Calculated properties

1. cubic spinel zinc gallate, O self-interstitial: r2SCAN with HSE06 band edges emission width at 300 K (electron capture at charge +1) 0.77 eV
2. scandium selenite [#176], S on the O site, 12i site at (0.17, 0.75, 0.58): r2SCAN with HSE06 band edges (remark: further charges may be stable) emission width at 300 K (electron capture at charge +2) 0.82 eV